Simulation summary

hybrid DFT (HSE06) predicts that a H interstitial defect next to substitutional Na on the Ca site in cubic CaF₂ (calcium fluoride) (Fm-3m, no. 225) has a pairing energy (energy released on pairing) for Fermi level at the host's own trapped hole's level of 0.35 eV, a pairing energy (energy released on pairing) for E_F at midgap of 1.07 eV, a pairing energy (energy released on pairing) for E_F at the CBM of -0.34 eV and a pairing energy (energy released on pairing) for neutral pair from neutral constituents of 6.26 eV.
N12 gives Co substituting for Ge in A15 Mo3Ge (Pm-3n) (12.5% Co) a near-Fermi-level density of states (DOS, window half-width ≈ 0.4 eV) of 0.591 states/eV per atom.
DFT (r2SCAN) predicts that monoclinic AgCa₃Si₃ (C2/m, no. 12) (remark: metallic, and in good metals electrons carry most of the heat) has a B/G ratio of 1.36, a longitudinal sound velocity of 5.92 km s⁻¹, a S-wave velocity V_S of 3.61 km s⁻¹, a Debye sound velocity v_D of 3.99 km s⁻¹, a T_D of 420 K and a minimum lattice thermal conductivity of 0.92 W m⁻¹ K⁻¹.
r2SCAN+U predicts that cubic Pu₃PaK₄O₁₂ (Im-3m, no. 229) has an average K Bader charge of 0.85 e, an average Pa Bader charge of 2.96 e, an average Pu Bader charge of 2.64 e and an average O Bader charge of -1.19 e.